DFT results

| Formula | Space group | Theory | Result |
|---|---|---|---|
| Mo5B2Si | I4/mcm | DFT-r2SCAN | volume of the conventional unit cell 403.3 Å³; number of atoms in the cell 32 |
| monoclinic PtAu5 | C2/m | DFT-r2SCAN | conventional cell volume (12 atoms) 205.3 Å³; volume per atom 17.11 Å³ |
| monoclinic K2CdThS4 | P2/m | DFT-PBEsol | unit cell volume 206.0 Å³; number of formula units Z 1 |
| tetragonal Cr4Sn | I4/m | DFT-HSE06 | unit-cell volume 127.8 Å³; number of atoms in the cell 10 |
| 2H-WS2 | P63/mmc | optB86b-vdW | unit cell volume (Z = 2) 108.0 Å³ |
| MgAg2 | C2/c | DFT-PBE | unit cell volume 218.3 Å³; number of atoms in the cell 12 |
| tetragonal Mo2NiSi2 | P4/mbm | r2SCAN-L | volume of the unit cell (Z = 2) 133.8 Å³ |
| rhombohedral In3GaAlP5 | R3m | PET-MAD-S 1.6 (machine-learned potential) | cell volume V (hexagonal axes, 30 atoms) 706.2 Å³ |